DFT results

La5NiTe2 (Pbam) by r2SCAN+rVV10 -> mean Bader basin volume (La) 27.4 Å³, mean Bader basin volume (Ni) 27.4 Å³, mean Bader basin volume (Te) 38.7 Å³
Mg2ZnBeTe4 (#7) by r2SCAN+rVV10 -> net magnetic moment 0.00 μB/atom
Cmc21 Ge2ON2(110) on Pbca HfO2(010) by r2SCAN+rVV10 with HSE06 band edges -> valence offset (film less substrate) 0.554 eV, conduction offset (film less substrate) -0.997 eV
a-Si64C29O7 (ρ = 2.610 g/cm³) by r2SCAN with HSE06's shift (remark: a learned potential made the glass; this method failed a lab check: refractive index) -> refractive index at 633 nm 3.371